Computed values

fluorite-type cobalt disilicide [Fm-3m, no. 225] / LAK / cell volume: 152.7 Å³ / number of formula units Z: 4
C15 Al2Sc / r2SCAN / volume of the unit cell: 432.0 Å³ / number of formula units Z: 8 / volume per atom: 18.00 Å³
Cr6CN3 [R3] / r2SCAN / unit cell volume (hexagonal axes, 30 atoms): 290.7 Å³ / volume per atom: 9.690 Å³
CdSn3TeSSe2 [Amm2] / r2SCAN / unit cell volume (Z = 2): 448.5 Å³
Li2K2SiSe4 [C222, no. 21] / r2SCAN / volume of the unit cell: 453.6 Å³ / number of formula units Z: 2 / volume per atom: 25.20 Å³
Au2Zr3Hf [P4mm, no. 99] / r2SCAN / unit cell volume (6 atoms): 125.7 Å³ / volume per atom: 20.95 Å³
AsTe [Fm-3m, no. 225] / rev-vdW-DF2 / unit-cell volume (8 atoms): 213.9 Å³
CoNiBe2 [P4/mmm] / r2SCAN+rVV10 / volume of the conventional unit cell (Z = 1): 33.96 Å³
Cu2MgGeTeSe3 [Cm, no. 8] / HSE06 / conventional cell volume (16 atoms): 386.9 Å³
RbCuFeF5 [Imma] / PBE+U / volume of the conventional unit cell: 509.4 Å³ / number of atoms in the cell: 32
Al5N3PAs [C222, no. 21] / PBEsol / unit cell volume (Z = 4): 562.8 Å³
NiCoPAs [Pmm2, no. 25] / MACE-MPA-0 (machine-learned potential) / unit cell volume: 105.3 Å³ / number of atoms in the cell: 8
Cu2O (cuprous oxide) [Fd-3m, no. 227] / r2SCAN+U / conventional cell volume: 598.3 Å³ / number of formula units Z: 8
AlIn3As3P [R3m, no. 160] / GFN1-xTB (tight binding) / unit-cell volume (hexagonal axes, 24 atoms): 610.3 Å³ / volume per atom: 25.43 Å³
WHfO5 [C2/c, no. 15] / HSE06 / unit-cell volume (Z = 4): 485.2 Å³
PdSr3Ba2 [C2/m, no. 12] / PET-OMAD-S (machine-learned potential) / cell volume: 568.3 Å³ / number of atoms in the cell: 12
CsCdIrCl6 [P312] / SevenNet-l3i5+D3(BJ) (machine-learned potential) / conventional cell volume: 276.7 Å³ / number of formula units Z: 1
NaAg2PCl6 [R3] / SevenNet-0+D3(BJ) (machine-learned potential) / unit cell volume (hexagonal axes): 851.5 Å³ / number of atoms in the cell: 30 / volume per atom: 28.38 Å³
VP2O7 [P2_1, no. 4] / r2SCAN+U / cell volume: 251.6 Å³ / number of atoms in the cell: 20 / volume per atom: 12.58 Å³
Sn2CaBaO6 [Pmc2_1, no. 26] / r2SCAN / unit-cell volume: 267.4 Å³ / number of formula units Z: 2 / volume per atom: 13.37 Å³
C6H8Al2O4 [P-1, no. 2] / PET-OMat-S+D3(BJ) (machine-learned potential) / volume of the unit cell: 189.1 Å³ / number of formula units Z: 1
TiNbCo5Pt [Pmm2] / r2SCAN / unit-cell volume (Z = 1): 96.53 Å³ / volume per atom: 12.07 Å³
B2Si2Ge2AsP [P-4, no. 81] / PBEsol / cell volume (Z = 2): 262.2 Å³
Al4FeMnMo6 [I4mm, no. 107] / PBEsol / cell volume (24 atoms): 341.7 Å³ / volume per atom: 14.24 Å³
LiSrN [I4mm, no. 107] / PET-OMAD-S+D3(BJ) (machine-learned potential) / unit cell volume: 88.53 Å³ / number of formula units Z: 2 / volume per atom: 14.76 Å³
NbHfN2 [P3m1, no. 156] / PBEsol / volume of the conventional unit cell (Z = 1): 54.64 Å³ / volume per atom: 13.66 Å³
Ge4Te3S [P2/c] / r2SCAN / unit cell volume: 424.3 Å³ / number of formula units Z: 2
GaInPSb [R3m, no. 160] / MACE-MPA-0 (machine-learned potential) / cell volume (hexagonal axes): 343.9 Å³ / number of atoms in the cell: 12
ThO2 (thorium dioxide) [P4_2/mnm, no. 136] / r2SCAN+rVV10 / unit-cell volume: 102.9 Å³ / number of formula units Z: 2
VAl2BeO6 [Pna2_1, no. 33] / r2SCAN+U / cell volume: 347.2 Å³ / number of formula units Z: 4
VMo3Se8 [Pmm2, no. 25] / rVV10 / unit-cell volume: 253.7 Å³ / number of atoms in the cell: 12
Zn2SSe [P3m1, no. 156] / PET-MAD-S 1.6 (machine-learned potential) / conventional cell volume: 169.1 Å³ / number of atoms in the cell: 8 / volume per atom: 21.14 Å³